Crystal, Symmetry, Case, Theory, Result, experimental value
MgCu2-type Al2Tm, -, -, r2SCAN, heat of formation -0.57 eV/atom, -
Sn2Mg2GeO8(100), C2/m, 15.0 Å thin film, HISS, computed minimum direct band gap 5.392 eV, -
theta-alumina, -, (N_O–V_O) defect complex, PBE0, (+/-) level relative to the valence band maximum 4.35 eV, -
CuBaSb, P63/mmc, -, PBEsol, average volume per atom 28.1 Å^3/atom, -
InCa3P3, Pnma, electrons, r²SCAN + spin-orbit coupling, maximum power factor per unit relaxation time (PF/τ) at 300 K 5.5 ×10¹⁰ W/(m K² s); maximum power factor per unit relaxation time (PF/τ) at 600 K 16 ×10¹⁰ W/(m K² s); maximum power factor per unit relaxation time (PF/τ) at 900 K 25 ×10¹⁰ W/(m K² s), -
wurtzite InN, P63mc, "+3% uniaxial strain along [1-100], other dimensions held", HSE06, computed minimum direct band gap 0.537 eV, "unstrained InN (P63mc): band gap 0.7 eV (300 K, direct)"
BN, F-43m, "Mo migration by the interstitial mechanism, zinc-blende, charge +2", r2SCAN, 3D migration barrier 1.78 eV, -
Mn3GaN (manganese gallium nitride), Pm-3m, -, r2SCAN, E_AFM − E_FM at the same geometry -108.4 meV per magnetic atom; change in ferromagnetic stabilization energy per 1% increase in volume 0.43 meV per magnetic atom; ratio of local moment magnitudes in the ferromagnetic state to those in the antiferromagnetic state 0.99; volume change on going from antiparallel to parallel spin order 0.30 %, -